DFT results

full-Heusler LuPd2Sn was studied in optB88-vdW, where its volume of the conventional unit cell equals 307.7 Å³ and its number of formula units Z equals 4.